Simulation summary

We ran DFT (r2SCAN) on La2Pd2Zn3 [#12] and found that its R(450 nm) is 51 %, its R(550 nm) is 60 %, its R(633 nm) is 59 % and its R(650 nm) is 60 %. We ran r²SCAN+D3(BJ)+SOC on AuBa2Pt3Sn4 [#115] and found that its ΔEf is -0.79 eV/atom.